C15 CaPd2 in Fd-3m
functional: PET-OMAD-S (machine-learned potential)
shear modulus (Hill average): 40.04 GPa
Young's modulus (Hill average): 106.5 GPa
elastic constant C11: 142.3 GPa
elastic constant C12: 85.51 GPa
elastic constant C44: 50.43 GPa
Poisson's ratio (Hill average): 0.330

AlBAs2 in P-4m2, -0.5% uniaxial strain along [100]
functional: PBEsol
shear modulus (Hill average): 62.04 GPa
Young's modulus (Hill average): 153.5 GPa
energy relative to the unstrained cell: 0.247 meV/atom
uniaxial stress, positive in tension: -0.841 GPa
Poisson's ratio (Hill average): 0.237

MgAuAl in F-43m
functional: r2SCAN
net moment: 0.00 μB/atom

beta-CoAl, +1.5% uniaxial strain along [110]
functional: BLYP
density of states within about 0.2 eV of the Fermi level: 0.473 states/eV per atom
Drude plasma energy (mean over directions): 3.933 eV
resistivity times mean free path, ρλ (mean over directions): 17.22 10⁻¹⁶ Ω m²
energy relative to the unstrained cell: 2.089 meV/atom
uniaxial stress, positive in tension: 3.689 GPa

Tl2HgBr4 in P4/mmm
functional: r2SCAN
net moment: 0.00 μB/atom

rock-salt BaSe in Fm-3m, -1% uniaxial strain along [110]
functional: TASK
remark: doubtful
mean electron mass: 0.41 m_e

Li2AgF4 in P21/c, double counting: following, kelvin: 600
functional: PBEsol+DMFT at 600 K
magnetic ions' share of the states at the poorer edge of the gap by DMFT, taken as 0 if there is no gap or a wide band sets it: 62 %

La2SnS4 in I-42d
functional: r2SCAN, of the electrons alone, at long wavelengths
birefringence: 0.072
refractive index: 3.026